Computed values

crystal, symmetry, system, functional, remark, result
PbZrO4, I41md, valence-band holes, r2SCAN + SOC, -, thermoelectric power at 900 K and a carrier density of 1e+18 cm⁻³ 727 μV/K; thermoelectric power at 900 K and a carrier density of 1e+19 cm⁻³ 533 μV/K; thermoelectric power at 900 K and a carrier density of 1e+20 cm⁻³ 337 μV/K; thermoelectric power at 900 K and a carrier density of 1e+21 cm⁻³ 161 μV/K
γ-GeSe, P63mc, holes, r2SCAN + SOC, "The undoped crystal's own electrons and holes change the coefficient by 10 μV/K or more up to 10¹⁹ per cm³ at 300 K, up to 10²⁰ at 600 K and up to 10²⁰ at 900 K, and the second set's often at heavier doping and lower temperature too. Those values, of which some even have their sign reversed, hang on the gap, and on giving electrons and holes the same relaxation time. r2SCAN usually makes a gap too narrow. HSE06 gives these bands a gap of 0.21 eV", thermoelectric power at 900 K and a carrier density of 1e+18 cm⁻³ -85 μV/K; thermoelectric power at 900 K and a carrier density of 1e+19 cm⁻³ -69 μV/K; thermoelectric power at 900 K and a carrier density of 1e+20 cm⁻³ 68 μV/K
GaAlO3, Pna21, CB electrons, r2SCAN + SOC, -, thermoelectric power at 900 K and a carrier density of 1e+18 cm⁻³ -503 μV/K; thermoelectric power at 900 K and a carrier density of 1e+19 cm⁻³ -307 μV/K; thermoelectric power at 900 K and a carrier density of 1e+20 cm⁻³ -132 μV/K
InSbS3, Pnma, valence-band holes, r2SCAN + SOC, -, thermoelectric power at 900 K and a carrier density of 1e+18 cm⁻³ 798 μV/K; thermoelectric power at 900 K and a carrier density of 1e+19 cm⁻³ 600 μV/K; thermoelectric power at 900 K and a carrier density of 1e+20 cm⁻³ 402 μV/K; thermoelectric power at 900 K and a carrier density of 1e+21 cm⁻³ 206 μV/K
TbIr3B2, P6/mmm, valence-band holes, r2SCAN + SOC, "The undoped crystal's own electrons and holes change the coefficient by 10 μV/K or more up to 10²¹ per cm³ at 300 K, up to 10²¹ at 600 K and up to 10²¹ at 900 K, and the second set's often at heavier doping and lower temperature too. Those values, of which some even have their sign reversed, hang on the overlap, and on giving electrons and holes the same relaxation time. r2SCAN can close a real gap. In the DFT code and without spin-orbit coupling, HSE06 gives these bands no gap", thermoelectric power at 900 K and a carrier density of 1e+18 cm⁻³ -28 μV/K; thermoelectric power at 900 K and a carrier density of 1e+19 cm⁻³ -28 μV/K; thermoelectric power at 900 K and a carrier density of 1e+20 cm⁻³ -28 μV/K; thermoelectric power at 900 K and a carrier density of 1e+21 cm⁻³ -29 μV/K
Ca2Pt3O8, R-3m, CB electrons, HSE06 + SOC, -, thermoelectric power at 900 K and a carrier density of 1e+18 cm⁻³ -782 μV/K; thermoelectric power at 900 K and a carrier density of 1e+19 cm⁻³ -583 μV/K; thermoelectric power at 900 K and a carrier density of 1e+20 cm⁻³ -384 μV/K; thermoelectric power at 900 K and a carrier density of 1e+21 cm⁻³ -184 μV/K
Rb2PO3F, Pnma, CB electrons, r2SCAN + SOC, -, thermoelectric power at 900 K and a carrier density of 1e+18 cm⁻³ -544 μV/K; thermoelectric power at 900 K and a carrier density of 1e+19 cm⁻³ -348 μV/K; thermoelectric power at 900 K and a carrier density of 1e+20 cm⁻³ -164 μV/K
TmPO4, I41/amd, valence-band holes, r2SCAN + SOC, -, thermoelectric power at 900 K and a carrier density of 1e+18 cm⁻³ 863 μV/K; thermoelectric power at 900 K and a carrier density of 1e+19 cm⁻³ 664 μV/K; thermoelectric power at 900 K and a carrier density of 1e+20 cm⁻³ 467 μV/K; thermoelectric power at 900 K and a carrier density of 1e+21 cm⁻³ 275 μV/K
LiB13C2, Imma, CB electrons, HSE06 + SOC, -, thermoelectric power at 900 K and a carrier density of 1e+18 cm⁻³ -714 μV/K; thermoelectric power at 900 K and a carrier density of 1e+19 cm⁻³ -516 μV/K; thermoelectric power at 900 K and a carrier density of 1e+20 cm⁻³ -320 μV/K; thermoelectric power at 900 K and a carrier density of 1e+21 cm⁻³ -145 μV/K
YZnAsO, P4/nmm, valence-band holes, HSE06 + SOC, -, thermoelectric power at 900 K and a carrier density of 1e+18 cm⁻³ 714 μV/K; thermoelectric power at 900 K and a carrier density of 1e+19 cm⁻³ 516 μV/K; thermoelectric power at 900 K and a carrier density of 1e+20 cm⁻³ 320 μV/K; thermoelectric power at 900 K and a carrier density of 1e+21 cm⁻³ 132 μV/K